r2SCAN run on tetragonal CuTiGeAs (space group P4/nmm, tetragonal) finished: DOS at EF = 0.21 per eV per atom
r2SCAN run on orthorhombic Al2Co3Ti (space group Cmmm, orthorhombic) finished: DOS at EF = 0.27 per eV per atom
r2SCAN run on LaAg (space group Pnma) finished: DOS at EF = 0.62 per eV per atom
r2SCAN run on LaCo5Ga7 (space group Imm2) finished: DOS at EF = 0.39 per eV per atom
r2SCAN+U run on thallium purple bronze Mo6TlO17 finished: DOS at EF = 0.039 per eV per atom
r2SCAN+rVV10 run on In8SnBi6 (space group R-3) finished: DOS at EF = 0.43 per eV per atom
r2SCAN run on SrScIn (space group P63/mmc) finished: DOS at EF = 0.15 per eV per atom
r2SCAN run on RhPt4In (space group C2/m) finished: DOS at EF = 1.06 per eV per atom
r2SCAN run on orthorhombic HfSi2 (space group Fddd, orthorhombic) finished: DOS at EF = 0.29 per eV per atom
r2SCAN run on orthorhombic Pt2BaSi2 (space group Fddd, orthorhombic) finished: DOS at EF = 0.49 per eV per atom
r2SCAN run on cubic FeMnVGe (space group F-43m, cubic) finished: DOS at EF = 0.067 per eV per atom
r2SCAN+rVV10 run on rhombohedral MnBiSe2 (space group R-3m, rhombohedral) finished: DOS at EF = 0.42 per eV per atom